DFT results

We ran DFT (r2SCAN) on MgAu5Te (space group P4/mmm) and found that its elastic tensor component C11 is 122 GPa, its elastic tensor component C12 is 88.6 GPa, its elastic tensor component C13 is 87.5 GPa, its elastic tensor component C33 is 145 GPa, its elastic tensor component C44 is 18.1 GPa and its elastic tensor component C66 is 28.4 GPa.

We ran r2SCAN+rVV10 on InTe (space group C2/m) and found that its elastic tensor component C11 is 93.9 GPa, its elastic tensor component C12 is 24.1 GPa, its elastic tensor component C13 is 25.9 GPa, its elastic tensor component C22 is 65.0 GPa, its elastic tensor component C23 is 14.2 GPa and its elastic tensor component C33 is 17.2 GPa.